Simulation summary

According to r2SCAN+rVV10, PdTeSe (space group P3m1, trigonal) has a unit-cell volume of 65.94 Å³ and a number of formula units Z of 1.
According to PET-MAD-S 1.6 (machine-learned potential), α-Si3N4 (space group P31c) has a unit-cell volume (Z = 4) of 292.1 Å³ and a volume per atom of 10.43 Å³.